DFT results

[Boltzmann equation in r2SCAN] MgMnO3 in R-3 (remark: without scattering by spins): κ_L,max/κ_L,min (r2SCAN, 300 K) = 1.26, r2SCAN phonon thermal conductivity κ_ph in the direction of poorest heat conduction at 300 K = 17.63 W/(m K), mean κ_lat at T = 300 K obtained by solving the phonon Boltzmann equation with r2SCAN force constants = 20.72 W/(m K)